intermetallic CoGa3 in Pnma, No. 62 by GGA-PBE → unit cell volume 238.6 Å³, number of atoms in the cell 16, volume per atom 14.91 Å³
AlNbMoO7 (aluminum niobium molybdenum oxide) in P21, No. 4 by HSE06+D3 → unit cell volume 450.4 Å³, number of formula units Z 4
Fr2NaRuF6 (francium sodium ruthenium fluoride) in Fm-3m, No. 225 by r²SCAN → unit cell volume (Z = 4) 702.8 Å³
MgCd2Zn3Te6 in P3m1 by HSE → unit-cell volume (12 atoms) 381.9 Å³
PbCdSeTe in P2/m, No. 10 by GGA-PBEsol → conventional cell volume (8 atoms) 222.3 Å³
Ba2Cd2BiAsF2 in P4mm, No. 99 by PET-MAD-S 1.6+D3(BJ) (machine-learned potential) → unit-cell volume 197.3 Å³, number of formula units Z 1
KZnP (potassium zinc phosphide) in P63/mmc, No. 194 by GGA-PBEsol → volume of the unit cell (Z = 2) 142.1 Å³
Li2Ag2SiSe4 in Ccce, No. 68 by r²SCAN → unit cell volume 950.0 Å³, number of atoms in the cell 36, volume per atom 26.39 Å³
Ti3TaIn2C2 (titanium tantalum indium carbide) in P3m1, No. 156 by r2SCAN+D3(BJ)-ATM+SOC → conventional cell volume 119.4 Å³, number of atoms in the cell 8, volume per atom 14.92 Å³
K3SbS4 in I-43m, No. 217 by PET-OMAD-S (machine-learned potential) → conventional cell volume (16 atoms) 449.6 Å³
AgV3O8 (silver vanadium oxide) in P21/m, No. 11 by HSE → unit cell volume 313.2 Å³, number of formula units Z 2, volume per atom 13.05 Å³
Hf4C3N in Pm-3m, No. 221 by MS2 → volume of the unit cell (Z = 1) 96.29 Å³, volume per atom 12.04 Å³